{"formula": "GaGe3N5", "sg": "P21", "xc": "r2SCAN", "net magnetic moment [μB/formula unit]": 0.00}
{"formula": "VPtS4", "sg": "P2/m", "xc": "r²SCAN+rVV10", "remark": "another spin order may be lower", "net magnetic moment [μB/formula unit]": 1.06}
{"formula": "TiVS3", "sg": "R-3", "xc": "r2SCAN", "net magnetic moment [μB/formula unit]": 0.00}
{"formula": "rock-salt MnO", "sg": "Fm-3m", "xc": "revTPSS", "remark": "in its own antiferromagnetic order", "net magnetic moment [μB/formula unit]": 0.00}
{"formula": "Zn3Al2S6", "sg": "C2", "xc": "r2SCAN", "net magnetic moment [μB/formula unit]": 0.00}
{"formula": "Pr3Re2O9", "sg": "P-1", "xc": "r2SCAN", "remark": "4f moments left out", "net magnetic moment [μB/formula unit]": 0.00}
{"formula": "CrVO3F", "sg": "Amm2", "xc": "PBE+U", "net magnetic moment [μB/formula unit]": 4.00}
{"formula": "Co3Pt2Ni3", "sg": "R-3m", "xc": "r2SCAN", "net magnetic moment [μB/formula unit]": 9.04}
{"formula": "Sr4BiRuV6O22", "sg": "P1", "xc": "r2SCAN", "remark": "the magnetic order is undecided", "net magnetic moment [μB/formula unit]": 1.00}
{"formula": "YMgPt2Sn", "sg": "P3m1", "xc": "PBE", "net magnetic moment [μB/formula unit]": 0.00}
{"formula": "ZnTa2O6", "sg": "P-31m", "xc": "r2SCAN", "net magnetic moment [μB/formula unit]": 0.00}
{"formula": "FeGaPb", "sg": "F-43m", "xc": "vdW-DF-cx", "remark": "not the ground state", "net magnetic moment [μB/formula unit]": 2.05}
{"formula": "Ba2TcO4", "sg": "I4/mmm", "xc": "HSE06", "net magnetic moment [μB/formula unit]": 0.00}
{"formula": "TiMnS4", "sg": "P2/m", "xc": "rVV10", "remark": "other calculations of this phase find no net moment", "net magnetic moment [μB/formula unit]": 2.94}
{"formula": "double perovskite La2NiRuO6", "xc": "HISS", "remark": "other calculations of this phase find no net moment", "net magnetic moment [μB/formula unit]": 4.0}
{"formula": "AgAsSeS", "sg": "Pc", "xc": "r2SCAN", "net magnetic moment [μB/formula unit]": 0.00}